DFT results

According to DFT-PBEsol, the (001) surface plane of Ir₂Co (space group C2/m, monoclinic) (film thickness 12.0 Å) has a density of states within about 0.2 eV of the Fermi energy of 1.349 states/eV per atom, a spin polarisation of the electronic states near the Fermi level of -2.98 % and a largest atomic spin magnetic moment of 1.549 μB.

According to DFT-HSE06, Nb₅Ag (space group Cmmm, orthorhombic) (-1.5% axial strain in the [100] direction) has a density of states within about 0.2 eV of the Fermi energy of 0.768 states/eV per atom, a strain-induced change in total energy of 0.921 meV/atom and an axial stress under uniaxial loading (tensile positive) of -0.565 GPa.